Calculated properties

We ran r2SCAN with HSE06 band edges on a Tm-on-In substitution in CuInSiS4 (space group I-4, tetragonal) and found that its zero-phonon line energy E_ZPL for capture of a hole by the defect with charge -2 is 2.50 eV, its lattice reorganization energy λ (h⁺ capture, initial q = -2) is 0.50 eV, its mean phonon energy Eph for capture of a hole by the -2 charge state is 30 meV, its lower bound on the Huang–Rhys factor S for hole capture in charge state -2 is 17.0, its classical barrier ΔEb for non-radiative hole capture in the -2 charge state is 1.99 eV and its luminescence band maximum for radiative capture of a hole by the defect with charge -2 is 2.00 eV. We ran r²SCAN on RhPt7Bi2Sb2 (space group I4/mmm, tetragonal) and found that its Sb-site Vzz is -20.1 ×10²¹ V/m², its EFG asymmetry parameter η at the Sb site is 0.00, its magnitude of CQ(Sb) is 264 MHz and its frequency of the uppermost Sb NQR line is 79.2 MHz. When Ti12GaSn3 (space group Pmmm, orthorhombic) is calculated with r²SCAN, the titanium 3d occupation number per atom is 2.9, the band center ε_3d − EF of occupied Ti states is -1.30 eV, the gallium 4s occupation number per atom is 1.2, the band center ε_4s − EF of occupied Ga states is -6.92 eV, the gallium 4p occupation number per atom is 2.9 and the band center ε_4p − EF of occupied Ga states is -2.39 eV. When amorphous 67.5SnO2-19.9Al2O3-12.6Ga2O3 (mol%) is calculated with r2SCAN+rVV10 (remark: a learned potential made the glass), the amorphous limit of thermal conductivity (Cahill–Pohl) at 300 K is 1.1 W/(m·K), the high-T Cahill-Watson-Pohl minimum thermal conductivity is 1.3 W/(m·K), the longitudinal acoustic (LA) sound velocity vLA is 5.93 km/s and the transverse sound speed cT is 3.13 km/s. When NaLiTeS3 (space group P21/m, monoclinic) is calculated with r²SCAN, the magnitude of CQ(Li) is 0.065 MHz, the frequency of the uppermost Li NQR line is 0.034 MHz, the Te-site Vzz is -3.24 ×10²¹ V/m² and the EFG asymmetry parameter η at the Te site is 0.39. We ran r²SCAN on Zn2In3Ga4 (space group P-1, triclinic) (remark: metallic, and in good metals electrons carry most of the heat) and found that its ratio of bulk modulus to shear modulus is 3.68, its longitudinal wave velocity is 2.92 km/s, its transverse acoustic velocity is 1.30 km/s, its average acoustic velocity is 1.47 km/s, its θ_Debye is 157 K and its minimum phonon thermal conductivity is 0.40 W/(m·K). In experiments on FePt3 (disordered, Fm-3m), the saturation moment per atom is 1 μB (disordered by plastic deformation, 24.9 at.% Fe). When FePt3 (space group Pmmm, orthorhombic) is calculated with r²SCAN, the magnetization is 0.85 T and the spin polarization at the Fermi level is -31 %. We ran r²SCAN on ScRh2Sb (space group Fm-3m) and found that its Re(ε) at 633 nm is 8.3 and its optical dielectric constant (imaginary part, 633 nm) is 12. We ran HSE on the Zr self-interstitial in antipolar orthorhombic ZrO2 (remark: further charges may be stable) and found that its (+/2+) CTL above the VBM is 3.85 eV, its (+/2+) CTL below the CBM is 1.53 eV, its (0/+) CTL above the VBM is 4.02 eV and its (0/+) CTL below the CBM is 1.36 eV. We ran r2SCAN+rVV10 on KAuSe2 (space group P4/mbm, tetragonal) (T = 300 K) and found that its median mean free path of heat-carrying phonons is 20 nm, its median vg of heat-carrying phonons is 1.8 km/s and its median phonon lifetime (heat-carrying modes) is 10 ps. We ran r2SCAN+U on MnSnF6 (space group R-3, rhombohedral) (T = 300 K) and found that its size of cubic forces relative to harmonic forces in per cent for classical thermal motion is 20, its four-phonon share of heat-carrying phonon scattering in per cent is 19 and its percent of lattice heat conduction due to interband phonon tunneling is 10. When Na2MoF5 (space group C2/c, monoclinic) is calculated with r2SCAN+U, the magnetization is 0.31 T. When Ta6FeAl2 (space group P-62m) is calculated with PBEsol+DMFT, the largest paramagnetic-state d-shell local moment at long times is 0.120 Bohr magnetons, the max. instantaneous d moment is 1.726 Bohr magnetons and the ratio of the quasiparticle effective mass to the band mass is 1.043. We ran r2SCAN + SOC on NiRh4ZnGa2 (space group P4/mmm, tetragonal) and found that its spin contribution to the magnetization is 0.25 T. When Ca3Co4O9 (space group P1, triclinic) is calculated with r2SCAN+U, the net magnetic moment μ is 0.00 μB per atom. When Ag2CuSiTe4 (space group I-42m, tetragonal) is calculated with r2SCAN+SOC, the average DOS within approximately ±0.2 eV of the Fermi level is 0.465 states/eV per atom.